tetragonal Li$_2$CdSnTe$_4$ [I-4, #82], wavelength: 10600 by crystal optics for second-harmonic generation (r2SCAN+rVV10's bands, shifted to HSE06's gap) → birefringence at 10600 nm 0.112, shortest phase-matched harmonic 856 nm